First-principles data

Mn5C3 in I4/mcm was studied in PBEsol+DMFT, where its largest lasting moment of a d shell in the paramagnet equals 0.524 μB, its largest instantaneous moment of a d shell equals 2.037 μB and its mass enhancement of the quasiparticles equals 1.590.
Within r2SCAN+U, GaHfMoO6 in P42nm is found to have an energy above hull of 49 meV/atom, a density of 7.23 g/cm³ and a formation energy with spin-orbit coupling of -2.620 eV/atom.
TiTa2Mo in Immm was studied in r²SCAN, where its volume equals 17.1 Å³/atom.
Rb4KMg3F12 in Im-3m was studied in r²SCAN, where its net moment equals 0.05 μB/atom.
Ni2Zn5 in P4/mbm was studied in r²SCAN, where its permittivity at 633 nm (ε1) equals 6.1 and its permittivity at 633 nm (ε2) equals 14.
Within PBEsol, ordered Mg0.8Hg0.2S0.4Se0.6 in R3m (+3.6% [11-20]/[0001] shear strain) is found to have a lowest optical phonon at the zone centre (negative if imaginary) of 20.62 cm⁻¹.
V4FeGaC2 in P-6m2 was studied in r²SCAN, where its interband ε2 (0.5 eV) equals 64, its interband ε2 (0.75 eV) equals 39, its interband ε2 (1 eV) equals 33, its interband ε2 (1.25 eV) equals 36, its interband ε2 (1.5 eV) equals 39 and its interband ε2 (2 eV) equals 24.
Neutral Pd on the Al site (PdAl) in Mg5PdAl in P4/mmm (vs. pure elements, 56 atoms/cell) was studied in PBEsol (remark: doubtful), where its defect formation energy equals -1.25 eV.
Cd3Y3AgCuZn in P-6 was studied in PET-OMat-S (machine-learned potential), where its bulk modulus equals 68 GPa.
A vacancy on the O sublattice (VO) in cubic strontium germanate (Δμ at the growth limit of lowest defect ΔHf) was studied in r2SCAN with HSE06 band edges (remark: further charges may be stable; The perfect crystal gains by a distortion that a defect or a carrier set off in another calculation, so it is probably unstable at 0 K, and these numbers are for the undistorted form), where its formation energy with Fermi level in mid gap equals -1.35 eV.
Ta3B4 on BAs(110) was studied in r²SCAN, where its interface energy equals 1.93 J/m².
Cs4Ag3SrF12 in Im-3m was studied in r²SCAN, where its site moments (Ag) equals 0.57 μB.
Within r2SCAN+rVV10 with HSE06 band edges, a CaTa4O11(11-20)/SiGe(110) junction is found to have a valence offset (film less substrate) of -3.73 eV and a conduction offset (film less substrate) of 0.21 eV.
Within r²SCAN, Ba2Pt3AuGe4 in P-4m2 is found to have an interband ε2 (3 eV) of 6.4 and an interband ε2 (5 eV) of 7.0.
Sr2Fe2Bi2N in C2/m was studied in PBEsol (remark: not the ground state), where its energy of formation equals -0.43 eV/atom.
VS3O9 in Cc was studied in r2SCAN+U and HSE06, where its highest polar longitudinal frequency equals 1386 cm-1.
Within LDA, HfZrZnN in Amm2 ((1,1) superlattice) is found to have a density of states within about 0.4 eV of the Fermi level of 0.436 states/eV per atom.
Within r²SCAN, BaMg2Ag2In2 in R-3m is found to have a states at the Fermi level per eV per atom of its element (Ba 5d) of 0.38, a states at the Fermi level per eV per atom of its element (Ag 4d) of 0.042, a states at the Fermi level per eV per atom of its element (In 5s) of 0.032 and a states at the Fermi level per eV per atom of its element (In 5p) of 0.74.
TlFeO3 in Pnma was studied in r2SCAN+U, where its shear modulus equals 72.5 GPa, its Young's modulus equals 192 GPa, its Poisson ratio equals 0.32, its density equals 8.94 g/cm³, its hydrostatic bulk modulus equals 180 GPa and its universal anisotropy index equals 0.12.
Within r²SCAN, MnAl10 in Fd-3m is found to have a volume of 16.5 Å³/atom.
Within r²SCAN, MgCuAuIn in F-43m is found to have a states at the Fermi level of 0.23 per eV per atom.
Within r2SCAN+rVV10 shifted to the HSE06 gap, C19H15NO3S in P-1 is found to have a computed onset above band gap of 0.07 eV, an onset of direct absorption at 10 per μm of 2.67 eV, a direct absorption at 589 nm of 0.00 per μm and an efficiency of an ideal solar cell 0.5 μm thick by direct absorption of 11.5 %.
Within AM05, Cr2Ni3Pt3 in Fmmm is found to have a density of states within about 0.4 eV of the Fermi level of 1.261 states/eV per atom, a spin polarisation near the Fermi level of 64.23 % and a largest spin moment on one atom of 2.435 μB.
C12H12N2O3 in P-1 was studied in r2SCAN+rVV10, where its nearest neighbours (H–N) equals 1.02 Å, its nearest neighbours (C–H) equals 1.08 Å, its nearest neighbours (O–N) equals 1.23 Å, its nearest neighbours (C–O) equals 1.25 Å and its nearest neighbours (C–N) equals 1.35 Å.